First-principles data

[r²SCAN+rVV10] Mg2NO2Ti (I4/mmm): conventional cell volume (Z = 2) = 112.4 Å³
[revTPSS] antiferrodistortive strontium titanium trioxide: unit cell volume = 242.2 Å³, number of formula units Z = 4, volume per atom = 12.11 Å³
[r²SCAN] Se4V5 (I4/m): volume of the unit cell = 287.2 Å³, number of atoms in the cell = 18
[r²SCAN] BCo6Ir2 (P4_2/m): volume of the unit cell (Z = 4) = 407.9 Å³